DFT results

formula & space group & case & method & result \\
\hline
Al$_{2}$Cu$_{4}$Ni & R$\bar{3}$m, rhombohedral & uniaxial [11$\bar{2}$0] strain of +2.4%, laterally clamped & DFT-r2SCAN & density of states N(E) averaged over approximately E$_{F}$ ± 0.2 eV 0.357 states/eV per atom; strain energy 4.382 meV per atom; uniaxial stress (+ tensile, − compressive) 4.775 GPa \\
CrScC$_{2}$ & P4/nmm, tetragonal & - & DFT-PBEsol & density of states N(E) averaged over approximately E$_{F}$ ± 0.2 eV 0.548 states/eV per atom; modulus of rigidity (Hill average) 81.12 GPa; Young's modulus (Voigt–Reuss–Hill average) 215.5 GPa; elastic modulus C$_{11}$ 291.9 GPa; elastic modulus C$_{12}$ 217.5 GPa; elastic modulus C$_{13}$ 93.79 GPa \\
GaAu$_{2}$Ti$_{3}$ & P4/mmm, tetragonal & - & DFT-r2SCAN & density of states N(E) averaged over approximately E$_{F}$ ± 0.2 eV 1.001 states/eV per atom; polarization-averaged intraband plasma energy 5.054 eV; intraband plasma energy for polarisation parallel to the basal plane 5.772 eV; (ρλ)_avg over directions 8.216 10⁻¹⁶ Ω m²; product of resistivity and electron mean free path in the ab plane 6.220 10⁻¹⁶ Ω m²; c-axis resistivity–mean free path product 22.95 10⁻¹⁶ Ω m² \\
SnScMg$_{2}$ & P4/mmm, tetragonal & - & WC & density of states N(E) averaged over approximately E$_{F}$ ± 0.2 eV 0.377 states/eV per atom; average Fermi velocity 6.392 10⁵ m/s \\
ZrHfCSi(110) surface & P4/mmm, tetragonal & 7.5 Å thin film & r2SCAN+SOC & density of states N(E) averaged over approximately E$_{F}$ ± 0.2 eV 0.253 states/eV per atom \\
Al$_{3}$Ta & P4/mmm, tetragonal & - & WC & density of states N(E) averaged over approximately E$_{F}$ ± 0.2 eV 0.400 states/eV per atom; average Fermi velocity 6.049 10⁵ m/s \\
V$_{3}$B$_{4}$ & Immm, orthorhombic & uniaxial [100] strain of +2%, laterally clamped & DFT-PBEsol & density of states N(E) averaged over approximately E$_{F}$ ± 0.2 eV 0.408 states/eV per atom; strain energy 6.621 meV per atom; uniaxial stress (+ tensile, − compressive) 12.47 GPa \\
PdTe & R3m, rhombohedral & - & WC & density of states N(E) averaged over approximately E$_{F}$ ± 0.2 eV 0.463 states/eV per atom \\